Calculated properties

Rb2ZrTiS5 [Cmc21] by r²SCAN+rVV10 → valence-band separation E$_{v1}$ − E$_{v2}$ 0.00 eV
C20H19NO4S [P1] by r²SCAN+rVV10 → valence-band separation E$_{v1}$ − E$_{v2}$ 0.74 eV
orthorhombic Ac$_{2}$ClF$_{5}$ [Immm, #71] by r²SCAN → valence-band separation E$_{v1}$ − E$_{v2}$ 0.23 eV
RbAgSe4 [P212121] by r²SCAN+rVV10 → valence-band separation E$_{v1}$ − E$_{v2}$ 0.00 eV